Crystal, Space group, Case, Method, Remark, Result
Cu2Ti3P6TeO24, R3, -, DFT-r2SCAN, -, average volume of copper atoms by Bader partitioning 13.9 Å³; average volume of titanium atoms by Bader partitioning 6.8 Å³; average volume of phosphorus atoms by Bader partitioning 2.8 Å³; average volume of tellurium atoms by Bader partitioning 13.2 Å³; average volume of oxygen atoms by Bader partitioning 15.5 Å³
Zn2SnSiP4, I-4, "interstitial H, in the growth that favours it most", r2SCAN with HSE06 band edges, -, energy of formation for net charge +1 with the electron chemical potential at the VBM 0.66 eV; energy of formation for net charge -1 with the electron chemical potential at the VBM 3.21 eV
SrRh2B2N, #139, P = 10 GPa, DFT-HSE06, -, calculated band gap 0.0 eV
In7As4Sb3, R3, -, DFT-r2SCAN, -, formation energy from the elements -0.3 eV/atom
BaSr15Ca4, #123, -, DFT-r2SCAN, -, cohesive energy Ec 1.85 eV/atom; calculated density 2.45 g/cc
MnFe3Te4, #8, -, DFT-r2SCAN, without LO-TO splitting, ω_max(Γ) 225 cm^-1
Sc6Rh2Sn, #71, -, DFT-r2SCAN, -, colour parameter L* 76; a* coordinate in CIELAB color space 2; CIE b* 4; CIELAB chroma C* 4
BaBiSb, #11, -, r2SCAN+rVV10, -, ε2 at 3 eV excluding the intraband (Drude) term 12; ε2 at 5 eV excluding the intraband (Drude) term 7.1
Sc3Ru2Ga, #123, (001) in-plane biaxial strain of -1%, DFT-r2SCAN, -, electronic DOS in a window of about ±0.2 eV centered on the Fermi energy 0.460 states/eV per atom; strain energy per atom 2.147 meV per atom; half-trace of the in-plane stress tensor (compression negative) -2.215 GPa
Cu3In2CmO6, C2/m, -, r2SCAN+U, -, calculated density 7.17 g/cc; E_hull (compound itself excluded from the hull) 51 meV per atom
Sc4RuIr2, #166, -, DFT-r2SCAN, -, formation energy from the elements -0.8 eV/atom
Cs2B6H6, #225, -, DFT-HSE06, -, calculated lowest direct bandgap 5.34 eV; calculated SOC-corrected band gap 5.17 eV
6H-Ba4Ta2O9, #176, holes in the valence band, HSE06 + spin-orbit coupling, "The holes are so heavy that they may hop rather than move in bands, which the calculation assumes", Seebeck coefficient S at T = 600 K and doping concentration 1e+18 cm⁻³ 793 uV/K; Seebeck coefficient S at T = 600 K and doping concentration 1e+19 cm⁻³ 595 uV/K; Seebeck coefficient S at T = 600 K and doping concentration 1e+20 cm⁻³ 396 uV/K; Seebeck coefficient S at T = 600 K and doping concentration 1e+21 cm⁻³ 198 uV/K
Ca3Ru4Sn4, #217, -, DFT-r2SCAN, -, DOS(EF) (with SOC) 0.65 per eV per atom
FrMgCoF6, #74, -, r2SCAN+U, -, E_above_hull 0.0 meV per atom; calculated density 5.08 g/cc; DFT+SOC formation energy -2.971 eV/atom
GaSnON, #29, -, r2SCAN+rVV10, -, electron affinity of an isolated layer 2.86 eV; layer thickness between outermost atomic planes 5.62 angstrom; centre-to-centre layer separation in the crystal 8.76 angstrom; closest interlayer contact distance 3.92 angstrom